Computed values

Q: What does r2SCAN+rVV10 give for N2H8MoO4 (No. 12)?
A: The unit cell volume (60 atoms) is 556.8 Å³ and the volume per atom is 9.280 Å³.

Task: estimate the DFT (r2SCAN) result for the Fe-Ir-Co compound Fe3Ir3Co8 (No. 65).
Answer: unit cell volume 334.9 Å³ and number of atoms in the cell 28

Q: What does SevenNet-l3i5 (machine-learned potential) give for SrBaF2Cl2 (No. 74)?
A: The unit cell volume is 539.6 Å³, the number of atoms in the cell is 24 and the volume per atom is 22.48 Å³.

Task: estimate the DFT-PBE result for antifluorite magnesium stannide.
Answer: unit cell volume 314.7 Å³, number of formula units Z 4 and volume per atom 26.23 Å³